DFT results

At the r²SCAN level, Ge2B2O5 (No. 1) (remark: signs depend on the cell's orientation) shows a linear electrooptic coefficient r11 (ionic term) of -1.95 pm/V, a linear electrooptic coefficient r23 (ionic term) of -0.62 pm/V, a linear electrooptic coefficient r21 (ionic term) of -1.00 pm/V, a linear electrooptic coefficient r33 (ionic term) of -0.78 pm/V, a linear electrooptic coefficient r32 (ionic term) of 0.38 pm/V and a linear electrooptic coefficient r52 (ionic term) of -0.12 pm/V.

According to r²SCAN, intermetallic Ta2WFe (No. 123) has a DOS at EF with SOC of 0.61 per eV per atom and an atomization energy per atom with SOC of 6.86 eV/atom.

At the r²SCAN+rVV10 level, manganese tin sulfide (MnSnS4) (No. 10) (remark: without LO-TO splitting) shows a highest Γ-point phonon frequency of 358 cm⁻¹.

At the r²SCAN level, Sn2Ge3C (No. 156) shows a density of states N(E) averaged over approximately EF ± 0.2 eV of 0.090 states/eV per atom.

According to r²SCAN, intermetallic HfTi5Al3 (No. 193) has a normalized volume derivative of the magnetic moment, (V/M)(dM/dV) of 7.33 and a hydrostatic bulk modulus of 112 GPa.

At the r²SCAN level, Mn3CoRh12 (P4/mmm) shows a Mn 3d partial density of states at the Fermi level per eV per Mn atom of 0.52, a Co 3d partial density of states at the Fermi level per eV per Co atom of 0.93 and a Rh 4d partial density of states at the Fermi level per eV per Rh atom of 1.01.

At the r²SCAN level, yttrium magnesium platinum oxide (Y2MgPtO6) (No. 146) shows an elastic constant C11 of 275 GPa, an elastic constant C12 of 144 GPa, an elastic constant C13 of 94.6 GPa, an elastic constant C33 of 113 GPa, an elastic constant C44 of 75.9 GPa and an elastic constant C14 of -14.3 GPa.

According to r²SCAN+rVV10, rubidium gadolinium silver telluride (RbGdAgTe3) (No. 63) has a spontaneous magnetization of 0.39 T and an electron spin polarisation at εF of 34 %.

At the r²SCAN+rVV10 level, Bi4SiSe7 (P-3m1) shows a calculated direct band gap deformation potential ∂Eg,dir/∂ln V of 4.77 eV and a hydrostatic bulk modulus of 32.9 GPa.

At the r²SCAN+rVV10 with HSE06 band edges level, the Cd (0001)–ML WS2 interface (remark: this method failed a lab check: a barrier's change between two contacts, against spectra) shows an electron injection barrier of 0.307 eV and a hole injection barrier of 1.759 eV.

At the DD-RSH-CAM level, an Y-on-W antisite defect in yttrium tungsten nitride (YWN3) (No. 15) (remark: further charges may be stable) shows a (3+/2+) defect level above the top of the valence band of 0.83 eV, a (3+/2+) defect level below the bottom of the conduction band of 2.92 eV, a (2+/1+) defect level above the top of the valence band of 2.08 eV, a (2+/1+) defect level below the bottom of the conduction band of 1.67 eV, a (1+/3-) defect level above the top of the valence band of 2.25 eV and a (1+/3-) defect level below the bottom of the conduction band of 1.50 eV.

At the HSE06 level, V2(PO4)(P2O7) (No. 2) shows a largest magnitude of the magnetisation integrated over one V-centred atomic sphere of 1.50 Bohr magnetons.

According to r²SCAN, intermetallic V2Pd9Ag (No. 123) has a DOS at the Fermi level of 0.95 per eV per atom.

Experimentally, PdF2 (phase not stated) has a cohesive energy of 3.46 eV per atom (heats of formation). Experimentally, PdF2 (tetragonal, P42/mnm) has a density of 5.8 g/cm³. At the r²SCAN level, PdF2 (Pbca) shows an energy above the hull (EAH) of 54 meV/atom, a cohesive energy of the solid of 3.31 eV/atom and a ρ of 5.74 g/cm^3.

At the r²SCAN level, beta-LiAsSe2 shows an electric field gradient Vzz at Li of 0.066 ×10²¹ V/m², a ηQ(Li) of 0.16, a magnitude of CQ(Li) of 0.064 MHz, a Li NQR frequency ν_NQR (highest line) of 0.032 MHz, an electric field gradient Vzz at As of -16.9 ×10²¹ V/m² and a ηQ(As) of 0.37.

According to HSE06, In4N2PAs (No. 121) has a frequency of the lowest Γ-point optical mode (negative values denote imaginary frequencies) of 83.66 cm⁻¹.

At the r²SCAN with HSE06 band edges level, a Ta-on-Al antisite defect in aluminum orthotantalate (AlTaO4) (No. 12) shows a PL band width W(300 K) for hole capture by the +1 state of 0.61 eV.

According to r²SCAN+rVV10 with HSE06 band edges, a Si-for-S substitution in 2H-tungsten(IV) sulfide has a (0/1-) defect level above the top of the valence band of 0.12 eV, a (0/1-) defect level below the bottom of the conduction band of 1.46 eV, a (1-/2-) defect level above the top of the valence band of 1.23 eV and a (1-/2-) defect level below the bottom of the conduction band of 0.35 eV.

According to r²SCAN, ScFe3Al2 (C2/m) has a ΔHf of -0.12 eV/atom.

At the r²SCAN level, Hf6Zn7 (R-3m) shows a normalized volume derivative of the magnetic moment, (V/M)(dM/dV) of 0.68 and a hydrostatic bulk modulus of 118 GPa.

According to GAM, Pb3Sn2S3Se2 (No. 107) (remark: doubtful: it includes the strain energy of another functional's geometry) has a ΔHf of -0.35 eV/atom.

At the optB88-vdW level, SrGe2Se3 (No. 164) shows a frequency of the lowest Γ-point optical mode (negative values denote imaginary frequencies) of -60.66 cm⁻¹.

At the LDA level, rubidium copper manganese telluride (RbCuMnTe2) (No. 119) (uniaxially strained by +2.4% along [001]) shows a net magnetization of 1.00 Bohr magnetons per atom.

At the r²SCAN+rVV10 level, TiAl (110) on a SrP (10-10) substrate (remark: this method failed a lab check: work of separation) shows a work of separation of 1.66 J/m^2.

At the r²SCAN+rVV10 level, a (110)-oriented surface of bismuth disulfide (BiS2) (No. 12) (Bi termination above S) shows a perpendicular relaxation of the outermost bismuth atoms away from the slab's central plane of -0.17 angstrom.

At the r²SCAN level, BaIr2GeB (No. 107) shows a mean atomic volume of 19.6 Å3/atom.

According to r²SCAN with spin–orbit coupling, hole transport in ScAs3S6 (No. 11) (remark: The undoped crystal's own electrons and holes change the coefficient by 10 μV/K or more up to 10¹⁸ per cm³ at 600 K and up to 10¹⁹ at 900 K, and the second set's often at heavier doping and lower temperature too. Those values, of which some even have their sign reversed, hang on the gap, and on giving electrons and holes the same relaxation time. r2SCAN usually makes a gap too narrow. HSE06 gives these bands a gap of 1.25 eV) has a Seebeck coefficient at 300 K and a carrier concentration of 1e+18 cm⁻³ of 558 uV/K, a Seebeck coefficient at 300 K and a carrier concentration of 1e+19 cm⁻³ of 360 uV/K, a Seebeck coefficient at 300 K and a carrier concentration of 1e+20 cm⁻³ of 169 uV/K and a Seebeck coefficient at 300 K and a carrier concentration of 1e+21 cm⁻³ of 12 uV/K.

According to r²SCAN+U, Mn3Sn3Te2O16 (No. 8) has an average volume of manganese atoms by Bader partitioning of 9.1 Å3, an average volume of tin atoms by Bader partitioning of 10.3 Å3, an average volume of tellurium atoms by Bader partitioning of 8.7 Å3 and an average volume of oxygen atoms by Bader partitioning of 14.5 Å3.

According to r²SCAN+rVV10, Pm-3m BaZrO3(110) on Imma Zn2SnO4(010) [spinel (110)] has a work of separation of 2.16 J/m^2, a minimum interfacial distance of 1.95 angstrom and a dipole potential step across the interface of -0.310 eV.

According to PBEsol, intermetallic NiPd3Cu2 (No. 123) has a mean atomic volume of 12.9 Å3/atom.

According to r²SCAN shifted to the HSE06 gap, Ba2ZnS2F2 (P-4m2) has an index of refraction at 589 nm for light polarized perpendicular to the c-axis of 2.15 and a c-axis refractive index at 589 nm of 2.06.

At the PBEsol level, Ni substituting for Cu (site 2 of 3) in eta2-AlCu (C2/m) (1 in 15) shows a density of states N(E) averaged over approximately EF ± 0.4 eV of 0.206 states/eV per atom.